First-principles data

PBEsol gives Cu2ZnGa2Se4S in Cm a unit cell volume of 420.9 Å³, a number of atoms in the cell of 20 and a volume per atom of 21.05 Å³.
PET-OMAD-S (machine-learned potential) gives MgCoGe in P4/nmm a unit cell volume of 90.25 Å³, a number of atoms in the cell of 6 and a volume per atom of 15.04 Å³.
HISS+SOC gives Sc2ZrCoCu2Al3 in Amm2 a unit cell volume (18 atoms) of 294.4 Å³.
r²SCAN predicts that NbCu3 in Fm-3m has a unit cell volume (16 atoms) of 210.1 Å³.
PBEsol predicts that YSc2N3 in P-3m1 has a unit cell volume of 72.97 Å³ and a number of atoms in the cell of 6.
MACE-MPA-0 (machine-learned potential) gives ordered Mg0.5Cd0.25Zn0.25O in Amm2 a unit cell volume of 224.2 Å³ and a number of atoms in the cell of 16.
PBEsol gives sodium tetrachlorozincate in Cmmm a unit cell volume of 330.6 Å³, a number of formula units Z of 2 and a volume per atom of 23.61 Å³.
r²SCAN predicts that KCuC2 in P4_2/mmc has a unit cell volume (Z = 2) of 180.1 Å³.
r²SCAN predicts that MoTc2Ge in Fm-3m has a unit cell volume of 230.6 Å³ and a number of atoms in the cell of 16.
PET-OMat-S (machine-learned potential) gives CoIrSi4 in P4/mmm a unit cell volume of 85.29 Å³ and a number of atoms in the cell of 6.
PBEsol predicts that SnGeSi in C2/m has a unit cell volume (12 atoms) of 304.4 Å³ and a volume per atom of 25.37 Å³.
PET-MAD-S 1.6 (machine-learned potential) gives CsHBrI in Pm a unit cell volume of 171.5 Å³ and a number of atoms in the cell of 4.